Simulation summary

cesium europium hydride (Cs₂EuH₄) [I4/mmm] by r²SCAN+rVV10 shifted to the HSE06 gap => n(E ⊥ c) at 589 nm 2.29, refractive index nc at 589 nm 2.05
Ba3Pb(SO4)4 [Pm] by r²SCAN shifted to the HSE06 gap => refractive index along the b axis at 589 nm 1.73, refractive index for 589 nm light polarised parallel to the a-axis 1.73, refractive index nc at 589 nm 1.75
trizinc tellurate (Zn₃TeO₆) [C2/c] by r²SCAN shifted to the HSE06 gap => 589 nm refractive index along an indicatrix axis inclined at 16° to a 1.96, refractive index (589 nm, 13° from c) 1.96, refractive index along the b axis at 589 nm 1.98
Cu₅Mn₂(PO₄)₄(OH)₂ [P1̄] by r²SCAN+U shifted to the HSE06 gap => refractive index (589 nm, 49° from c) 1.81, 589 nm refractive index along an indicatrix axis inclined at 26° to a 1.87, refractive index (589 nm, 44° from c) 1.95
C12H16OSi [P21] by r²SCAN+rVV10 shifted to the HSE06 gap => refractive index at 589 nm normal to the bc plane 1.68, refractive index along the b axis at 589 nm 1.69, refractive index nc at 589 nm 1.84
strontium dysprosium sulfide (SrDy₂S₄) [Pnma] by r²SCAN shifted to the HSE06 gap => refractive index for 589 nm light polarised parallel to the a-axis 2.42, refractive index along the b axis at 589 nm 2.48, refractive index nc at 589 nm 2.47
C₁₂H₁₂CuN₄O₄ [C2/c] by r²SCAN+rVV10 shifted to the HSE06 gap => refractive index along the b axis at 589 nm 1.74, 589 nm refractive index along an indicatrix axis inclined at 33° to a 1.76, refractive index (589 nm, 36° from c) 1.88
CsGeH [P2₁/m] by r²SCAN+rVV10 shifted to the HSE06 gap => refractive index for 589 nm light polarised parallel to the a-axis 2.43, refractive index at 589 nm normal to the ab plane 2.78, refractive index along the b axis at 589 nm 4.07
CsScCl₂F₂ [P4/mmm] by r²SCAN+rVV10 shifted to the HSE06 gap => n(E ⊥ c) at 589 nm 1.61, refractive index nc at 589 nm 1.72
cesium rubidium lead fluoride (CsRbPbF₆) [P312] by r²SCAN shifted to the HSE06 gap => n(E ⊥ c) at 589 nm 1.44, refractive index nc at 589 nm 1.43
C₃H₆N₇NaO₂ [C2/c] by r²SCAN+rVV10 shifted to the HSE06 gap => refractive index nc at 589 nm 1.44, refractive index along the b axis at 589 nm 1.74, refractive index at 589 nm normal to the bc plane 1.83
V7Sb3O24 [P1] by r²SCAN+U shifted to the HSE06 gap => refractive index (589 nm, 53° from c) 2.06, refractive index for 589 nm light polarised at an angle of 26° to the b-axis 2.07, 589 nm refractive index along an indicatrix axis inclined at 23° to a 2.08
C₇H₅MgNO₅ [P2₁/c] by r²SCAN+rVV10 shifted to the HSE06 gap => refractive index along the b axis at 589 nm 1.59, refractive index (589 nm, 12° from c) 1.79, 589 nm refractive index along an indicatrix axis inclined at 19° to a 1.90
AcTcO₄Br [C2/m] by r²SCAN shifted to the HSE06 gap => refractive index along the b axis at 589 nm 1.87, 589 nm refractive index along an indicatrix axis inclined at 3° to a 2.03, refractive index at 589 nm for light polarized nearly perpendicular to the ab plane 2.05
cesium chromium fluoride (CsCrF₄) [P6̄2m] by r²SCAN+U shifted to the HSE06 gap => n(E ⊥ c) at 589 nm 1.53, refractive index nc at 589 nm 1.52
CsTlPu2Cl8 [P2/m] by r²SCAN+rVV10 shifted to the HSE06 gap => 589 nm refractive index along an indicatrix axis inclined at 28° to a 1.66, refractive index along the b axis at 589 nm 1.73, refractive index (589 nm, 26° from c) 1.76